B3 beryllium selenide was studied in GGA-PBEsol, where its unit cell volume (Z = 4) equals 135.4 Å³ and its volume per atom equals 16.92 Å³. TiMoCo$_{4}$ (space group F$\bar{4}$3m, No. 216) was studied in GGA-PBEsol, where its unit cell volume equals 278.7 Å³ and its number of formula units Z equals 4.